DFT results

compound; space group; case; method; median mean free path Λ of thermal energy carriers [nm]; thermal-conductivity-weighted median phonon group velocity [km s⁻¹]; τ_median of heat-conducting phonons [ps]
TiAu₄; I4/m; T = 300 K; DFT (r2SCAN); 11; 1.5; 6.4